First-principles data

We ran HSE06+SOC on InAs₁₋ₓPₓ (x = 0.8125)/InₓGa₁₋ₓAs (x = 0.8125) on InP(001) and found that its conduction band lineup (In₀.₈₁₂₅Ga₀.₁₈₇₅As measured from InAs₀.₁₈₇₅P₀.₈₁₂₅) is -0.340 eV, its valence band lineup (InAs₀.₁₈₇₅P₀.₈₁₂₅ measured from In₀.₈₁₂₅Ga₀.₁₈₇₅As) is -0.405 eV, its calculated band gap E_g of InAs₀.₁₈₇₅P₀.₈₁₂₅ is 1.17 eV and its calculated band gap E_g of In₀.₈₁₂₅Ga₀.₁₈₇₅As is 0.421 eV.
We ran HSE06+SOC on ZnSe/CdₓMg₁₋ₓS (x = 0.25) on GaAs(001) and found that its conduction band lineup (Cd₀.₂₅Mg₀.₇₅S measured from ZnSe) is 0.109 eV, its valence band lineup (ZnSe measured from Cd₀.₂₅Mg₀.₇₅S) is 1.278 eV, its calculated band gap E_g of ZnSe is 2.318 eV and its calculated band gap E_g of Cd₀.₂₅Mg₀.₇₅S is 3.705 eV.
When AlSb/In₀.₁₈₇₅Al₀.₃₁₂₅Ga₀.₅Sb on GaSb(001) is calculated with HSE06+SOC, the conduction band lineup (In₀.₁₈₇₅Al₀.₃₁₂₅Ga₀.₅Sb measured from AlSb) is -0.178 eV, the valence band lineup (AlSb measured from In₀.₁₈₇₅Al₀.₃₁₂₅Ga₀.₅Sb) is -0.369 eV, the calculated band gap E_g of AlSb is 1.456 eV and the calculated band gap E_g of In₀.₁₈₇₅Al₀.₃₁₂₅Ga₀.₅Sb is 0.909 eV.
When Hg0.3125Mg0.6875S0.0625Se0.9375/Cd0.4375Mg0.5625S on InP(001) is calculated with HSE06+SOC, the conduction band lineup (Cd₀.₄₃₇₅Mg₀.₅₆₂₅S measured from Hg₀.₃₁₂₅Mg₀.₆₈₇₅S₀.₀₆₂₅Se₀.₉₃₇₅) is 0.492 eV, the valence band lineup (Hg₀.₃₁₂₅Mg₀.₆₈₇₅S₀.₀₆₂₅Se₀.₉₃₇₅ measured from Cd₀.₄₃₇₅Mg₀.₅₆₂₅S) is 0.732 eV, the calculated band gap E_g of Hg₀.₃₁₂₅Mg₀.₆₈₇₅S₀.₀₆₂₅Se₀.₉₃₇₅ is 1.913 eV and the calculated band gap E_g of Cd₀.₄₃₇₅Mg₀.₅₆₂₅S is 3.137 eV.
When KTaO3/SrTiO3 on Ca0.5Pb0.5TiO3(001) is calculated with a dielectric-dependent hybrid+SOC (remark: this method failed a lab check: barrier for electrons), the conduction band lineup (SrTiO₃ measured from KTaO₃) is 0.165 eV.
We ran a dielectric-dependent hybrid+SOC on β-(AlₓGa₁₋ₓ)₂O₃ (x = 0.125)/β-(AlₓGa₁₋ₓ)₂O₃ (x = 0.75) on β-Al₁.₅Ga₀.₅O₃(010) and found that its conduction band lineup (β-Al₁.₅Ga₀.₅O₃ measured from β-Al₀.₂₅Ga₁.₇₅O₃) is 1.337 eV, its calculated band gap E_g of β-Al₀.₂₅Ga₁.₇₅O₃ is 5.528 eV and its calculated band gap E_g of β-Al₁.₅Ga₀.₅O₃ is 7.064 eV.
When In0.0625Ga0.9375Sb/GaAs0.375Sb0.625 on InAs(110) is calculated with HSE06+SOC, the conduction band lineup (GaAs₀.₃₇₅Sb₀.₆₂₅ measured from In₀.₀₆₂₅Ga₀.₉₃₇₅Sb) is -0.493 eV, the valence band lineup (In₀.₀₆₂₅Ga₀.₉₃₇₅Sb measured from GaAs₀.₃₇₅Sb₀.₆₂₅) is 0.160 eV, the calculated band gap E_g of In₀.₀₆₂₅Ga₀.₉₃₇₅Sb is 0.534 eV and the calculated band gap E_g of GaAs₀.₃₇₅Sb₀.₆₂₅ is 0.202 eV.
When InₓAl₁₋ₓN (x = 0.125)/AlₓGa₁₋ₓN (x = 0.875) on In₀.₁₂₅Al₀.₈₇₅N(10−10) is calculated with HSE06+SOC, the conduction band lineup (Al₀.₈₇₅Ga₀.₁₂₅N measured from In₀.₁₂₅Al₀.₈₇₅N) is 0.502 eV, the calculated band gap E_g of In₀.₁₂₅Al₀.₈₇₅N is 4.410 eV and the calculated band gap E_g of Al₀.₈₇₅Ga₀.₁₂₅N is 5.100 eV.
When InₓGa₁₋ₓAs (x = 0.8125)/InₓGa₁₋ₓAs (x = 0.25) on InP(001) is calculated with HSE06+SOC, the conduction band lineup (In₀.₂₅Ga₀.₇₅As measured from In₀.₈₁₂₅Ga₀.₁₈₇₅As) is 0.187 eV, the valence band lineup (In₀.₈₁₂₅Ga₀.₁₈₇₅As measured from In₀.₂₅Ga₀.₇₅As) is 0.000515 eV, the calculated band gap E_g of In₀.₈₁₂₅Ga₀.₁₈₇₅As is 0.421 eV and the calculated band gap E_g of In₀.₂₅Ga₀.₇₅As is 0.609 eV.
When InAs₀.₁₈₇₅P₀.₁₂₅Sb₀.₆₈₇₅/In₀.₈₇₅Ga₀.₁₂₅P₀.₄₃₇₅Sb₀.₅₆₂₅ on In₀.₃₇₅Ga₀.₆₂₅Sb(110) is calculated with HSE06+SOC, the conduction band lineup (In₀.₈₇₅Ga₀.₁₂₅P₀.₄₃₇₅Sb₀.₅₆₂₅ measured from InAs₀.₁₈₇₅P₀.₁₂₅Sb₀.₆₈₇₅) is -0.050 eV, the valence band lineup (InAs₀.₁₈₇₅P₀.₁₂₅Sb₀.₆₈₇₅ measured from In₀.₈₇₅Ga₀.₁₂₅P₀.₄₃₇₅Sb₀.₅₆₂₅) is 0.188 eV, the calculated band gap E_g of InAs₀.₁₈₇₅P₀.₁₂₅Sb₀.₆₈₇₅ is 0.114 eV and the calculated band gap E_g of In₀.₈₇₅Ga₀.₁₂₅P₀.₄₃₇₅Sb₀.₅₆₂₅ is 0.253 eV.
When InₓGa₁₋ₓAs (x = 0.0625)/In₀.₈₁₂₅Al₀.₁₈₇₅As₀.₀₆₂₅P₀.₉₃₇₅ on In₀.₀₆₂₅Ga₀.₉₃₇₅As(001) is calculated with HSE06+SOC, the conduction band lineup (In₀.₈₁₂₅Al₀.₁₈₇₅As₀.₀₆₂₅P₀.₉₃₇₅ measured from In₀.₀₆₂₅Ga₀.₉₃₇₅As) is 0.187 eV, the valence band lineup (In₀.₀₆₂₅Ga₀.₉₃₇₅As measured from In₀.₈₁₂₅Al₀.₁₈₇₅As₀.₀₆₂₅P₀.₉₃₇₅) is 0.435 eV, the calculated band gap E_g of In₀.₀₆₂₅Ga₀.₉₃₇₅As is 1.169 eV and the calculated band gap E_g of In₀.₈₁₂₅Al₀.₁₈₇₅As₀.₀₆₂₅P₀.₉₃₇₅ is 1.791 eV.
When InₓAl₁₋ₓP (x = 0.375)/Zn₀.₃₇₅Mg₀.₆₂₅S₀.₅Se₀.₅ on Ge(110) is calculated with HSE06+SOC (remark: this method failed a lab check: barrier for electrons), the conduction band lineup (Zn₀.₃₇₅Mg₀.₆₂₅S₀.₅Se₀.₅ measured from In₀.₃₇₅Al₀.₆₂₅P) is 0.151 eV.
When In0.5Ga0.5As0.0625Sb0.9375/In0.3125Al0.6875As0.5625Sb0.4375 on In0.125Al0.875Sb(001) is calculated with HSE06+SOC, the conduction band lineup (In₀.₃₁₂₅Al₀.₆₈₇₅As₀.₅₆₂₅Sb₀.₄₃₇₅ measured from In₀.₅Ga₀.₅As₀.₀₆₂₅Sb₀.₉₃₇₅) is 0.293 eV, the valence band lineup (In₀.₅Ga₀.₅As₀.₀₆₂₅Sb₀.₉₃₇₅ measured from In₀.₃₁₂₅Al₀.₆₈₇₅As₀.₅₆₂₅Sb₀.₄₃₇₅) is 0.462 eV, the calculated band gap E_g of In₀.₅Ga₀.₅As₀.₀₆₂₅Sb₀.₉₃₇₅ is 0.239 eV and the calculated band gap E_g of In₀.₃₁₂₅Al₀.₆₈₇₅As₀.₅₆₂₅Sb₀.₄₃₇₅ is 0.995 eV.
We ran HSE06+SOC on InₓGa₁₋ₓSb (x = 0.25)/In₀.₄₃₇₅Al₀.₅₆₂₅As₀.₅Sb₀.₅ on GaSb(001) and found that its conduction band lineup (In₀.₄₃₇₅Al₀.₅₆₂₅As₀.₅Sb₀.₅ measured from In₀.₂₅Ga₀.₇₅Sb) is 0.142 eV, its valence band lineup (In₀.₂₅Ga₀.₇₅Sb measured from In₀.₄₃₇₅Al₀.₅₆₂₅As₀.₅Sb₀.₅) is 0.576 eV, its calculated band gap E_g of In₀.₂₅Ga₀.₇₅Sb is 0.400 eV and its calculated band gap E_g of In₀.₄₃₇₅Al₀.₅₆₂₅As₀.₅Sb₀.₅ is 1.12 eV.
When β-Al1.25In0.25Ga0.5O3/β-Al1.25Ga0.75O3 on β-Al1.25Ga0.75O3(001) is calculated with a dielectric-dependent hybrid+SOC, the conduction band lineup (β-Al₁.₂₅Ga₀.₇₅O₃ measured from β-Al₁.₂₅In₀.₂₅Ga₀.₅O₃) is 0.562 eV, the calculated band gap E_g of β-Al₁.₂₅In₀.₂₅Ga₀.₅O₃ is 6.085 eV and the calculated band gap E_g of β-Al₁.₂₅Ga₀.₇₅O₃ is 6.701 eV.
We ran a dielectric-dependent hybrid+SOC on β-(InₓGa₁₋ₓ)₂O₃ (x = 0.125)/β-(InₓGa₁₋ₓ)₂O₃ (x = 0.25) on β-In₀.₂₅Ga₁.₇₅O₃(010) and found that its conduction band lineup (β-In₀.₅Ga₁.₅O₃ measured from β-In₀.₂₅Ga₁.₇₅O₃) is -0.231 eV, its calculated band gap E_g of β-In₀.₂₅Ga₁.₇₅O₃ is 4.747 eV and its calculated band gap E_g of β-In₀.₅Ga₁.₅O₃ is 4.449 eV.
We ran HSE06+SOC on Zn₀.₅₆₂₅Mg₀.₄₃₇₅Se₀.₀₆₂₅Te₀.₉₃₇₅/ZnₓMg₁₋ₓTe (x = 0.3125) on Zn₀.₃₁₂₅Mg₀.₆₈₇₅Te(110) and found that its conduction band lineup (Zn₀.₃₁₂₅Mg₀.₆₈₇₅Te measured from Zn₀.₅₆₂₅Mg₀.₄₃₇₅Se₀.₀₆₂₅Te₀.₉₃₇₅) is 0.222 eV, its valence band lineup (Zn₀.₅₆₂₅Mg₀.₄₃₇₅Se₀.₀₆₂₅Te₀.₉₃₇₅ measured from Zn₀.₃₁₂₅Mg₀.₆₈₇₅Te) is 0.227 eV, its calculated band gap E_g of Zn₀.₅₆₂₅Mg₀.₄₃₇₅Se₀.₀₆₂₅Te₀.₉₃₇₅ is 2.098 eV and its calculated band gap E_g of Zn₀.₃₁₂₅Mg₀.₆₈₇₅Te is 2.547 eV.
We ran a dielectric-dependent hybrid+SOC on β-Al₀.₂₅In₀.₂₅Ga₁.₅O₃/β-Ga₂O₃ on β-Al₀.₅Ga₁.₅O₃(−201) and found that its conduction band lineup (β-Ga₂O₃ measured from β-Al₀.₂₅In₀.₂₅Ga₁.₅O₃) is -0.070 eV, its calculated band gap E_g of β-Al₀.₂₅In₀.₂₅Ga₁.₅O₃ is 5.115 eV and its calculated band gap E_g of β-Ga₂O₃ is 5.163 eV.
When CdS₁₋ₓTeₓ (x = 0.375)/Zn₀.₀₆₂₅Mg₀.₉₃₇₅Se₀.₅Te₀.₅ on GaSb(110) is calculated with HSE06+SOC, the conduction band lineup (Zn₀.₀₆₂₅Mg₀.₉₃₇₅Se₀.₅Te₀.₅ measured from CdS₀.₆₂₅Te₀.₃₇₅) is 1.215 eV, the valence band lineup (CdS₀.₆₂₅Te₀.₃₇₅ measured from Zn₀.₀₆₂₅Mg₀.₉₃₇₅Se₀.₅Te₀.₅) is 0.356 eV, the calculated band gap E_g of CdS₀.₆₂₅Te₀.₃₇₅ is 1.285 eV and the calculated band gap E_g of Zn₀.₀₆₂₅Mg₀.₉₃₇₅Se₀.₅Te₀.₅ is 2.857 eV.
We ran HSE06+SOC on GaSb/AlₓGa₁₋ₓSb (x = 0.75) on GaSb(001) and found that its conduction band lineup (Al₀.₇₅Ga₀.₂₅Sb measured from GaSb) is 0.428 eV, its valence band lineup (GaSb measured from Al₀.₇₅Ga₀.₂₅Sb) is 0.333 eV, its calculated band gap E_g of GaSb is 0.589 eV and its calculated band gap E_g of Al₀.₇₅Ga₀.₂₅Sb is 1.350 eV.
We ran a dielectric-dependent hybrid+SOC on β-AlₓIn₁₋ₓGaO₃ (x = 0.5)/β-(AlₓIn₁₋ₓ)₂O₃ (x = 0.75) on β-Al₁.₅In₀.₅O₃(010) and found that its conduction band lineup (β-Al₁.₅In₀.₅O₃ measured from β-Al₀.₅In₀.₅GaO₃) is 0.930 eV, its calculated band gap E_g of β-Al₀.₅In₀.₅GaO₃ is 4.697 eV and its calculated band gap E_g of β-Al₁.₅In₀.₅O₃ is 6.116 eV.
We ran HSE06+SOC on InₓGa₁₋ₓAs (x = 0.875)/InₓAl₁₋ₓAs (x = 0.75) on In₀.₆₂₅Al₀.₃₇₅As(001) and found that its conduction band lineup (In₀.₇₅Al₀.₂₅As measured from In₀.₈₇₅Ga₀.₁₂₅As) is 0.335 eV, its valence band lineup (In₀.₈₇₅Ga₀.₁₂₅As measured from In₀.₇₅Al₀.₂₅As) is 0.168 eV, its calculated band gap E_g of In₀.₈₇₅Ga₀.₁₂₅As is 0.362 eV and its calculated band gap E_g of In₀.₇₅Al₀.₂₅As is 0.866 eV.
We ran a dielectric-dependent hybrid+SOC on KTaO₃/PbTiₓGe₁₋ₓO₃ (x = 0.5) on PbTi₀.₅Ge₀.₅O₃(001) (remark: this method failed a lab check: barrier for electrons) and found that its conduction band lineup (PbTi₀.₅Ge₀.₅O₃ measured from KTaO₃) is 0.640 eV.
We ran a dielectric-dependent hybrid+SOC on β-(AlₓIn₁₋ₓ)₂O₃ (x = 0.75)/β-(AlₓGa₁₋ₓ)₂O₃ (x = 0.125) on β-Al₁.₅In₀.₅O₃(−201) and found that its conduction band lineup (β-Al₀.₂₅Ga₁.₇₅O₃ measured from β-Al₁.₅In₀.₅O₃) is -0.842 eV, its calculated band gap E_g of β-Al₁.₅In₀.₅O₃ is 6.111 eV and its calculated band gap E_g of β-Al₀.₂₅Ga₁.₇₅O₃ is 5.207 eV.
We ran HSE06+SOC on InₓGa₁₋ₓP (x = 0.625)/InP on In₀.₈₁₂₅Al₀.₁₈₇₅P(001) and found that its conduction band lineup (InP measured from In₀.₆₂₅Ga₀.₃₇₅P) is -0.133 eV, its valence band lineup (In₀.₆₂₅Ga₀.₃₇₅P measured from InP) is 0.019 eV, its calculated band gap E_g of In₀.₆₂₅Ga₀.₃₇₅P is 1.520 eV and its calculated band gap E_g of InP is 1.405 eV.
When Zn₀.₆₂₅Mg₀.₃₇₅S₀.₅₆₂₅Te₀.₄₃₇₅/MgS on Hg₀.₅Mg₀.₅S(001) is calculated with HSE06+SOC, the conduction band lineup (MgS measured from Zn₀.₆₂₅Mg₀.₃₇₅S₀.₅₆₂₅Te₀.₄₃₇₅) is 0.315 eV, the valence band lineup (Zn₀.₆₂₅Mg₀.₃₇₅S₀.₅₆₂₅Te₀.₄₃₇₅ measured from MgS) is 1.749 eV, the calculated band gap E_g of Zn₀.₆₂₅Mg₀.₃₇₅S₀.₅₆₂₅Te₀.₄₃₇₅ is 2.315 eV and the calculated band gap E_g of MgS is 4.379 eV.
When In0.75Ga0.25As/In0.5Ga0.5As0.5625Sb0.4375 on In0.5Al0.5As(001) is calculated with HSE06+SOC, the conduction band lineup (In₀.₅Ga₀.₅As₀.₅₆₂₅Sb₀.₄₃₇₅ measured from In₀.₇₅Ga₀.₂₅As) is 0.349 eV, the valence band lineup (In₀.₇₅Ga₀.₂₅As measured from In₀.₅Ga₀.₅As₀.₅₆₂₅Sb₀.₄₃₇₅) is -0.447 eV, the calculated band gap E_g of In₀.₇₅Ga₀.₂₅As is 0.450 eV and the calculated band gap E_g of In₀.₅Ga₀.₅As₀.₅₆₂₅Sb₀.₄₃₇₅ is 0.352 eV.
We ran HSE06+SOC on InP/In₀.₆₈₇₅Al₀.₃₁₂₅As₀.₁₈₇₅P₀.₈₁₂₅ on InP(001) and found that its conduction band lineup (In₀.₆₈₇₅Al₀.₃₁₂₅As₀.₁₈₇₅P₀.₈₁₂₅ measured from InP) is 0.327 eV, its valence band lineup (InP measured from In₀.₆₈₇₅Al₀.₃₁₂₅As₀.₁₈₇₅P₀.₈₁₂₅) is -0.014 eV, its calculated band gap E_g of InP is 1.384 eV and its calculated band gap E_g of In₀.₆₈₇₅Al₀.₃₁₂₅As₀.₁₈₇₅P₀.₈₁₂₅ is 1.697 eV.
We ran HSE06+SOC on Ge/Si₁₋ₓGeₓ (x = 0.4375) on Si₀.₅₆₂₅Ge₀.₄₃₇₅(001) and found that its conduction band lineup (Si₀.₅₆₂₅Ge₀.₄₃₇₅ measured from Ge) is -0.281 eV, its valence band lineup (Ge measured from Si₀.₅₆₂₅Ge₀.₄₃₇₅) is 0.590 eV, its calculated band gap E_g of Ge is 0.672 eV and its calculated band gap E_g of Si₀.₅₆₂₅Ge₀.₄₃₇₅ is 0.981 eV.
When GaN/AlₓGa₁₋ₓN (x = 0.4375) on GaN(10−10) is calculated with HSE06+SOC, the conduction band lineup (Al₀.₄₃₇₅Ga₀.₅₆₂₅N measured from GaN) is 0.424 eV, the calculated band gap E_g of GaN is 3.22 eV and the calculated band gap E_g of Al₀.₄₃₇₅Ga₀.₅₆₂₅N is 3.91 eV.
When In₀.₁₈₇₅Al₀.₇₅Ga₀.₀₆₂₅N/AlₓGa₁₋ₓN (x = 0.3125) on In₀.₀₆₂₅Al₀.₉₃₇₅N(0001) is calculated with HSE06+SOC, the conduction band lineup (Al₀.₃₁₂₅Ga₀.₆₈₇₅N measured from In₀.₁₈₇₅Al₀.₇₅Ga₀.₀₆₂₅N) is 0.106 eV, the calculated band gap E_g of In₀.₁₈₇₅Al₀.₇₅Ga₀.₀₆₂₅N is 4.031 eV and the calculated band gap E_g of Al₀.₃₁₂₅Ga₀.₆₈₇₅N is 3.929 eV.
We ran HSE06+SOC on Al0.625Ga0.375N/AlN on AlN(0001) and found that its conduction band lineup (AlN measured from Al₀.₆₂₅Ga₀.₃₇₅N) is 0.644 eV, its calculated band gap E_g of Al₀.₆₂₅Ga₀.₃₇₅N is 4.692 eV and its calculated band gap E_g of AlN is 5.636 eV.